Calculated properties

When CdSe(110) (F-43m) on top of BaSnF₆(01-12) (R-3) is calculated with r²SCAN+rVV10 with HSE06 band edges, the valence offset (film less substrate) is 5.01 eV and the conduction offset (film less substrate) is -1.35 eV.
When SnO₂(110) (P4₂/mnm) on top of CdTe(100) (F-43m), coincidence cell 2 is calculated with r²SCAN+rVV10 with HSE06 band edges, the valence offset (film less substrate) is -3.11 eV and the conduction offset (film less substrate) is -1.55 eV.
When CoSb₃(110) (Im-3) on top of ZnF₂(100) (P4₂/mnm) is calculated with r²SCAN+rVV10 with HSE06 band edges, the valence offset (film less substrate) is 5.08 eV and the conduction offset (film less substrate) is -0.279 eV.
When CaSc₂O₄(100) (Pnma) on top of BP(111)B (F-43m), coincidence cell 2 is calculated with r²SCAN+rVV10 with HSE06 band edges, the valence offset (film less substrate) is -3.15 eV and the conduction offset (film less substrate) is 0.0929 eV.
We ran r²SCAN+rVV10 with HSE06 band edges on P4/nmm SrTiN2(001) on C2/m In2Si2O7(110) and found that its valence offset (film less substrate) is 2.80 eV and its conduction offset (film less substrate) is -0.06 eV.
We ran r²SCAN+rVV10 with HSE06 band edges on F-43m CdTe(110) on F-43m InSb(110) and found that its valence offset (film less substrate) is -0.737 eV. As measured, the interface of InSb with CdTe has a valence band offset of 0.87 eV (InSb's edge is the higher).
We ran r²SCAN+rVV10 with HSE06 band edges on BaZrO₃(110) (Pm-3m) on top of Ga₇Te₁₀(01-12) (R32) and found that its valence offset (film less substrate) is -3.00 eV and its conduction offset (film less substrate) is 0.196 eV.
We ran r²SCAN+rVV10 on I-42d AgGaS2(110) on Fd-3m Si(110) (remark: this method missed its lab check) and found that its valence offset (film less substrate) is -0.95 eV and its conduction offset (film less substrate) is -0.12 eV.
We ran r²SCAN+rVV10 with HSE06 band edges on NaMgF₃(001) (Pnma) on top of Ba₂TiO₄(10-1) (P2₁/c) and found that its valence offset (film less substrate) is -3.59 eV and its conduction offset (film less substrate) is 0.25 eV.
When CaCO₃(10-14) (R-3c) on top of MgSiN₂(010) (Pna2₁) is calculated with r²SCAN+rVV10 with HSE06 band edges, the valence offset (film less substrate) is -0.860 eV and the conduction offset (film less substrate) is 0.685 eV.
We ran hybrid DFT (HSE06) on Si₃Ge(110) (P-4m2) [diamond structure (100)] on top of ZnGeAs₂(100) (I-42d), coincidence cell 3 (remark: not checked against measurements) and found that its valence offset (film less substrate) is -0.38 eV and its conduction offset (film less substrate) is -0.58 eV.
We ran r²SCAN+rVV10 with HSE06 band edges on MgSiAs₂(101) (I-42d) on top of Sr₂Ta₂O₇(010) (Cmcm) and found that its valence offset (film less substrate) is 3.40 eV and its conduction offset (film less substrate) is 0.80 eV.
We ran r²SCAN+rVV10 with HSE06 band edges on La₂SiO₅(010) (P2₁/c) on top of ScPtSb(110) (F-43m) and found that its valence offset (film less substrate) is -4.51 eV and its conduction offset (film less substrate) is 0.954 eV.
When SrBiO₃(011) (P2₁/c) on top of 4H SiC(0001)A, coincidence cell 2 is calculated with r²SCAN+rVV10 with HSE06 band edges, the valence offset (film less substrate) is 0.205 eV and the conduction offset (film less substrate) is -1.85 eV.
When P-4m2 AlGaAs2(112) [zincblende (110)] on P63mc ZnO(11-20) is calculated with r²SCAN+rVV10 with HSE06 band edges, the valence offset (film less substrate) is 1.91 eV and the conduction offset (film less substrate) is 1.14 eV.
We ran r²SCAN+rVV10 with HSE06 band edges on Bi₂TeO₆(010) (Cmce) on top of ZnS(100) (F-43m) and found that its valence offset (film less substrate) is -1.71 eV and its conduction offset (film less substrate) is -2.15 eV.
We ran r²SCAN+rVV10 with HSE06 band edges on GaAs(110) (F-43m) on top of Na₂HgO₂(110) (I4/mmm) and found that its valence offset (film less substrate) is 2.61 eV and its conduction offset (film less substrate) is 1.12 eV.
We ran r²SCAN+rVV10 with HSE06 band edges on Ba₂ZnSb₂(110) (Ibam) on top of YOF(01-12) (R-3m) and found that its valence offset (film less substrate) is 5.24 eV and its conduction offset (film less substrate) is -0.805 eV.
When R-3c Al2O3(0001) on F-43m AlAs(111)A is calculated with r²SCAN+rVV10 with HSE06 band edges, the valence offset (film less substrate) is -3.50 eV and the conduction offset (film less substrate) is 2.72 eV.
When Fm-3m Li2S(110) on P21/c LaVO4(010), fit 2 is calculated with r²SCAN+rVV10 with HSE06 band edges, the valence offset (film less substrate) is 2.35 eV and the conduction offset (film less substrate) is 1.56 eV.
We ran r²SCAN+rVV10 with HSE06 band edges on Pb₃O₄(110) (Pbam) on top of Si(111) (Fd-3m) and found that its valence offset (film less substrate) is -0.91 eV.
When GaSe(0001) (P-6m2) on top of WSe₂(0001) (P6₃/mmc) is calculated with r²SCAN+rVV10 (remark: this method missed its lab check), the valence offset (film less substrate) is -0.34 eV and the conduction offset (film less substrate) is -0.01 eV.
When BaSe(100) (Fm-3m) on top of BaS(100) (Fm-3m) is calculated with r²SCAN+rVV10 with HSE06 band edges, the valence offset (film less substrate) is 0.777 eV and the conduction offset (film less substrate) is 0.379 eV.
We ran r²SCAN+rVV10 with HSE06 band edges on BaS(100) (Fm-3m) on top of GeAsSe(001) (Pnna) and found that its valence offset (film less substrate) is 0.51 eV and its conduction offset (film less substrate) is 1.29 eV.